Simulation summary

Within PET-MAD, harmonic, at constant volume, on a structure that the potential relaxed and DFT didn't, orthorhombic LaNbSn2 (Cmcm, No. 63) is found to have a harmonic heat capacity at 298 K by a learned potential of 97.2 J/(mol K).
AlN (F-43m) was studied in a learned potential, harmonic, at constant volume, on a structure that the potential relaxed and DFT didn't, where its harmonic heat capacity at 298 K by a learned potential equals 29.4 J/(mol K). In the lab, AlN (P63mc) shows a heat capacity of 30 J/(mol K) (298 K).
Within a learned potential, harmonic, at constant volume, without any electrons' part, on a structure that the potential relaxed and DFT didn't, rhombohedral ordered In1.5Ga0.5O3 (R-3, No. 148) is found to have a harmonic heat capacity at 298 K by a learned potential of 96.0 J/(mol K).
BaSr3Pt5 (Pbcm) was studied in PET-MAD, harmonic, at constant volume, on a structure that the potential relaxed and DFT didn't, where its harmonic heat capacity at 298 K by a learned potential equals 220.5 J/(mol K).
monoclinic Y5HfN5 (C2/m, No. 12) (element: N) was studied in a learned potential, harmonic, at constant volume, without any electrons' part, on a structure that the potential relaxed and DFT didn't, where its harmonic heat capacity at 298 K by a learned potential equals 229 J/(mol K).
triclinic InWO3 (P-1, No. 2) was studied in PET-MAD, harmonic, at constant volume, on a structure that the potential relaxed and DFT didn't, where its harmonic heat capacity at 298 K by a learned potential equals 98.0 J/(mol K).
triclinic Cr2Mo2Te5 (P-1, No. 2) was studied in PET-OMat, harmonic, at constant volume, on a structure that the potential relaxed and DFT didn't, where its harmonic heat capacity at 298 K by a learned potential equals 215.1 J/(mol K).
Within PET-MAD, harmonic, at constant volume, on a structure that the potential relaxed and DFT didn't, hexagonal Tl2ThF6 (P-62m, No. 189) (element: F) is found to have a harmonic heat capacity at 298 K by a learned potential of 207.0 J/(mol K).